crystal  space group  theory  volume of the unit cell [Å³]  number of atoms in the cell  volume per atom [Å³]
AlWMo  I4mm  PET-OMat-S (machine-learned potential)  94.21  6  15.70